Computed values

[HSE06 + SOC] CaSrGeS4 in P21/m, monoclinic, conduction-band electrons: Seebeck coefficient S at T = 600 K and doping concentration 1e+18 cm⁻³ = -608 μV K⁻¹, Seebeck coefficient S at T = 600 K and doping concentration 1e+19 cm⁻³ = -412 μV K⁻¹, Seebeck coefficient S at T = 600 K and doping concentration 1e+20 cm⁻³ = -232 μV K⁻¹, Seebeck coefficient S at T = 600 K and doping concentration 1e+21 cm⁻³ = -106 μV K⁻¹
[r²SCAN + SOC] BiInTe in Pnma, electrons (remark: The undoped crystal's own electrons and holes change the coefficient by 10 μV/K or more up to 10¹⁹ per cm³ at 600 K and up to 10¹⁹ at 900 K, and the second set's often at heavier doping and lower temperature too. Those values hang on the gap, and on giving electrons and holes the same relaxation time. r2SCAN usually makes a gap too narrow. HSE06 gives these bands a gap of 0.37 eV): Seebeck coefficient S at T = 600 K and doping concentration 1e+18 cm⁻³ = -174 μV K⁻¹, Seebeck coefficient S at T = 600 K and doping concentration 1e+19 cm⁻³ = -280 μV K⁻¹, Seebeck coefficient S at T = 600 K and doping concentration 1e+20 cm⁻³ = -151 μV K⁻¹, Seebeck coefficient S at T = 600 K and doping concentration 1e+21 cm⁻³ = -62 μV K⁻¹
[HSE06 + SOC] ScAgSe2 in P-3m1, trigonal, free holes: Seebeck coefficient S at T = 600 K and doping concentration 1e+18 cm⁻³ = 462 μV K⁻¹, Seebeck coefficient S at T = 600 K and doping concentration 1e+19 cm⁻³ = 273 μV K⁻¹, Seebeck coefficient S at T = 600 K and doping concentration 1e+20 cm⁻³ = 147 μV K⁻¹, Seebeck coefficient S at T = 600 K and doping concentration 1e+21 cm⁻³ = 110 μV K⁻¹
[r²SCAN + SOC] InAg2F5 in Cmcm, orthorhombic, conduction-band electrons: Seebeck coefficient S at T = 600 K and doping concentration 1e+18 cm⁻³ = -501 μV K⁻¹, Seebeck coefficient S at T = 600 K and doping concentration 1e+19 cm⁻³ = -305 μV K⁻¹, Seebeck coefficient S at T = 600 K and doping concentration 1e+20 cm⁻³ = -130 μV K⁻¹
[r²SCAN + SOC] PtSrGeO5 in C2/c, monoclinic, free holes (remark: The undoped crystal's own electrons and holes change the coefficient by 10 μV/K or more up to 10¹⁹ per cm³ at 600 K and up to 10²⁰ at 900 K, and the second set's often at heavier doping and lower temperature too. Those values, of which some even have their sign reversed, hang on the gap, and on giving electrons and holes the same relaxation time. r2SCAN usually makes a gap too narrow. HSE06 gives these bands a gap of 1.90 eV): Seebeck coefficient S at T = 600 K and doping concentration 1e+18 cm⁻³ = 190 μV K⁻¹, Seebeck coefficient S at T = 600 K and doping concentration 1e+19 cm⁻³ = 552 μV K⁻¹, Seebeck coefficient S at T = 600 K and doping concentration 1e+20 cm⁻³ = 373 μV K⁻¹, Seebeck coefficient S at T = 600 K and doping concentration 1e+21 cm⁻³ = 171 μV K⁻¹
[HSE06 + SOC] Nb4SnBa6O18 in R-3m, rhombohedral, free holes: Seebeck coefficient S at T = 600 K and doping concentration 1e+18 cm⁻³ = 796 μV K⁻¹, Seebeck coefficient S at T = 600 K and doping concentration 1e+19 cm⁻³ = 597 μV K⁻¹, Seebeck coefficient S at T = 600 K and doping concentration 1e+20 cm⁻³ = 399 μV K⁻¹, Seebeck coefficient S at T = 600 K and doping concentration 1e+21 cm⁻³ = 202 μV K⁻¹
[r²SCAN + SOC] In3ScS6 in R3, rhombohedral, conduction-band electrons: Seebeck coefficient S at T = 600 K and doping concentration 1e+18 cm⁻³ = -540 μV K⁻¹, Seebeck coefficient S at T = 600 K and doping concentration 1e+19 cm⁻³ = -344 μV K⁻¹, Seebeck coefficient S at T = 600 K and doping concentration 1e+20 cm⁻³ = -168 μV K⁻¹, Seebeck coefficient S at T = 600 K and doping concentration 1e+21 cm⁻³ = -87 μV K⁻¹
[r²SCAN + SOC] KInTe2 in I4/mcm, holes (remark: The undoped crystal's own electrons and holes change the coefficient by 10 μV/K or more up to 10¹⁸ per cm³ at 900 K, and the second set's often at heavier doping and lower temperature too. Those values hang on the gap, and on giving electrons and holes the same relaxation time. r2SCAN usually makes a gap too narrow. HSE06 gives these bands a gap of 1.58 eV): Seebeck coefficient S at T = 600 K and doping concentration 1e+18 cm⁻³ = 668 μV K⁻¹, Seebeck coefficient S at T = 600 K and doping concentration 1e+19 cm⁻³ = 470 μV K⁻¹, Seebeck coefficient S at T = 600 K and doping concentration 1e+20 cm⁻³ = 274 μV K⁻¹, Seebeck coefficient S at T = 600 K and doping concentration 1e+21 cm⁻³ = 99 μV K⁻¹